DFT results

- ordered Si0.5Ge0.25Sn0.25 [Pmm2], +1.5% (001) biaxial strain: rev-vdW-DF2 strain energy 3.889 meV/atom, mean in-plane normal stress in the tension-positive convention 1.626 GPa